DFT (r2SCAN) gives Zr2Sc3N4 (space group C2/m, monoclinic) a bulk modulus of 184 GPa. DFT (r2SCAN) predicts that PbBaSi3O9 (space group P-6c2, hexagonal) has a bulk modulus of 107 GPa. DFT (r2SCAN) gives ordered Hf2Ge0.5Si0.5 (space group P4/mcc, tetragonal) a bulk modulus of 144 GPa. DFT (r2SCAN) predicts that CuRuO5As (space group P-1, triclinic) has a bulk modulus of 137 GPa. MACE-MPA-0 (machine-learned potential) predicts that Zn2BeMgSe4 (space group I-42m, tetragonal) has a bulk modulus of 58 GPa. DFT (r2SCAN) gives Al5Fe6Nb (space group P2/m, monoclinic) a bulk modulus of 126 GPa. hybrid DFT (HSE06) predicts that AlCuIr2 (space group Fm-3m, cubic) has a bulk modulus of 251 GPa. DFT (r2SCAN) predicts that YCuP (space group P-6m2) has a bulk modulus of 117 GPa.